{"compound": "Li₂MgGa", "space_group": "Fm-3m", "method": "HSE06", "minimum optical phonon frequency ω_min at the Γ point (imaginary modes negative) [1/cm]": 150.5}
{"compound": "AgCuBi₂S₂Te₂", "space_group": "C2", "method": "r2SCAN", "minimum optical phonon frequency ω_min at the Γ point (imaginary modes negative) [1/cm]": 12.55}
{"compound": "B1 gallium(III) nitride", "system": "biaxial ε∥ = +1.5%, (110) plane", "method": "HSE06", "minimum optical phonon frequency ω_min at the Γ point (imaginary modes negative) [1/cm]": 173.2}
{"compound": "Ba₃HfZr₂O₉", "space_group": "P-3m1", "system": "applied [0001]–[11-20] shear of +2.25%", "method": "MACE-MPA-0 (machine-learned potential)", "minimum optical phonon frequency ω_min at the Γ point (imaginary modes negative) [1/cm]": 80.98}
{"compound": "Pb₂Ge₂STe₃", "space_group": "R3m", "system": "biaxial ε∥ = +1.2%, (0001) plane", "method": "r2SCAN", "minimum optical phonon frequency ω_min at the Γ point (imaginary modes negative) [1/cm]": 22.65}
{"compound": "LaInSe₂", "space_group": "Pmn2₁", "method": "PET-OMat-S (machine-learned potential)", "minimum optical phonon frequency ω_min at the Γ point (imaginary modes negative) [1/cm]": 40.57}
{"compound": "yttrium selenide fluoride", "space_group": "P4/nmm", "method": "LDA", "minimum optical phonon frequency ω_min at the Γ point (imaginary modes negative) [1/cm]": 104.7}
{"compound": "Pb₂Cd₂S₃Se", "space_group": "R-3m", "method": "PET-OMAD-S (machine-learned potential)", "minimum optical phonon frequency ω_min at the Γ point (imaginary modes negative) [1/cm]": 41.38}
{"compound": "silver zinc phosphate", "space_group": "I-4", "system": "biaxial ε∥ = -0.8%, (001) plane", "method": "r2SCAN", "minimum optical phonon frequency ω_min at the Γ point (imaginary modes negative) [1/cm]": 78.12, "average high-frequency dielectric constant": 2.901, "orientationally averaged refractive index in the long-wavelength limit": 1.703, "optical birefringence (extraordinary minus ordinary)": -0.006}
{"compound": "barium indium tantalate", "space_group": "Fm-3m", "method": "r2SCAN", "minimum optical phonon frequency ω_min at the Γ point (imaginary modes negative) [1/cm]": 68.59}
{"compound": "Al₆AsPS₄", "space_group": "C2/m", "system": "fixed Sc₆AsPS₄ cell", "method": "PBEsol", "minimum optical phonon frequency ω_min at the Γ point (imaginary modes negative) [1/cm]": 58.71}
{"compound": "Ba₂ZnIn", "space_group": "Fm-3m", "method": "PBEsol", "minimum optical phonon frequency ω_min at the Γ point (imaginary modes negative) [1/cm]": 59.43}
{"compound": "LiIrSe2", "space_group": "R-3m", "method": "BEEF-vdW", "remark": "doubtful: the result may have an error that comes from the set-up or the analysis", "minimum optical phonon frequency ω_min at the Γ point (imaginary modes negative) [1/cm]": -138.2}
{"compound": "Ba2Ag", "space_group": "I4/mcm", "system": "on the lattice of Ca2Ag", "method": "r2SCAN", "minimum optical phonon frequency ω_min at the Γ point (imaginary modes negative) [1/cm]": -35.02}
{"compound": "Na2AgAuTe2", "space_group": "P-6m2", "method": "PBEsol", "minimum optical phonon frequency ω_min at the Γ point (imaginary modes negative) [1/cm]": -25.19}
{"compound": "SnPtS₃Se", "space_group": "Cm", "system": "+2% strain applied along the [001] axis", "method": "r2SCAN+D3(BJ)", "minimum optical phonon frequency ω_min at the Γ point (imaginary modes negative) [1/cm]": 93.47}
{"compound": "Cs₂TaSBr₅", "space_group": "I4mm", "method": "r2SCAN", "minimum optical phonon frequency ω_min at the Γ point (imaginary modes negative) [1/cm]": 32.18, "average high-frequency dielectric constant": 3.389, "orientationally averaged refractive index in the long-wavelength limit": 1.841, "optical birefringence (extraordinary minus ordinary)": 0.006}
{"compound": "Sr₂Au₃Ge", "space_group": "R-3m", "system": "(0001) in-plane biaxial strain of +1.5%, no out-of-plane cell relaxation", "method": "r2SCAN", "minimum optical phonon frequency ω_min at the Γ point (imaginary modes negative) [1/cm]": 27.65}
{"compound": "Lu₂AsBi", "space_group": "R-3m", "system": "biaxial ε∥ = -1.2%, (0001) plane", "method": "PBEsol", "minimum optical phonon frequency ω_min at the Γ point (imaginary modes negative) [1/cm]": 88.57}
{"compound": "α-yttrium dicarbide", "system": "+1% strain applied along the [110] axis", "method": "HISS", "minimum optical phonon frequency ω_min at the Γ point (imaginary modes negative) [1/cm]": 319.2}
{"compound": "Al3BN2P2", "space_group": "Cm", "method": "PET-OMat-S (machine-learned potential)", "minimum optical phonon frequency ω_min at the Γ point (imaginary modes negative) [1/cm]": 154.5}
{"compound": "L10 VPt", "system": "(100) in-plane biaxial strain of +4.5%, no out-of-plane cell relaxation", "method": "MEAM (force field)", "minimum optical phonon frequency ω_min at the Γ point (imaginary modes negative) [1/cm]": 79.54}
{"compound": "In2GaAlSb4", "space_group": "P-4m2", "method": "r2SCAN", "minimum optical phonon frequency ω_min at the Γ point (imaginary modes negative) [1/cm]": 41.20, "average lattice thermal conductivity at 300 K [W/(m·K)]": 14.85, "lattice thermal conductivity κ⊥ (normal to c) at 300 K [W/(m·K)]": 15.96, "κL,c(300 K) [W/(m·K)]": 12.62, "mean κ_lat of the monoisotopic crystal at T = 300 K [W/(m·K)]": 14.98}
{"compound": "CrB-type molybdenum monoboride", "system": "biaxial ε∥ = +1.2%, (100) plane", "method": "r2SCAN", "minimum optical phonon frequency ω_min at the Γ point (imaginary modes negative) [1/cm]": 199.3}